HSE06 + spin-orbit coupling run on Nb1 S4 Sc1 [C2/m, monoclinic] finished: undoped Seebeck coefficient (best conducting, 300 K) = -567 μV/K, undoped Seebeck coefficient (best conducting, 600 K) = -332 μV/K, undoped Seebeck coefficient (best conducting, 900 K) = -248 μV/K, undoped Seebeck coefficient (second, 300 K) = 427 μV/K, undoped Seebeck coefficient (second, 600 K) = 297 μV/K, undoped Seebeck coefficient (second, 900 K) = 254 μV/K
r2SCAN + spin-orbit coupling run on Si2 Te1 [Cmcm, orthorhombic] (remark: The undoped crystal's own electrons and holes change the coefficient by 10 μV/K or more up to 10²⁰ per cm³ at 300 K, up to 10²⁰ at 600 K and up to 10²⁰ at 900 K, and the second set's often at heavier doping and lower temperature too. Those values, of which some even have their sign reversed, hang on the overlap, and on giving electrons and holes the same relaxation time. r2SCAN can close a real gap. HSE06 gives these bands a gap of 0.05 eV) finished: undoped Seebeck coefficient (a, 300 K) = 9 μV/K, undoped Seebeck coefficient (a, 600 K) = -9 μV/K, undoped Seebeck coefficient (a, 900 K) = -12 μV/K, undoped Seebeck coefficient (b, 300 K) = 52 μV/K, undoped Seebeck coefficient (b, 600 K) = 78 μV/K, undoped Seebeck coefficient (b, 900 K) = 74 μV/K